Simulation summary

Crystal  Space group  Method  r2SCAN band gap at 300 K [eV]
ordered Mg0.5Cd0.5O  No. 166  r²SCAN  1.56